HSE06 hybrid DFT gives Th$_2$Li$_3$KSe$_6$ in No. 12 a theoretical bandgap of 2.47 eV.

HSE06 hybrid DFT gives a zirconium-on-lanthanum substitution in orthorhombic lanthanum indate in No. 62 (remark: further charges may be stable) a trap level E$_t$ − E$_v$ (+1/-1) of 4.24 eV and a trap depth E$_c$ − E$_t$ (+1/-1) of 0.07 eV.

HSE06 hybrid DFT gives orthorhombic indium tungstate a theoretical bandgap of 6.20 eV.

r2SCAN meta-GGA gives Ru$_2$HfSc in No. 123 an electronic density of states at the Fermi level N(E$_F$) of 0.41 per eV per atom.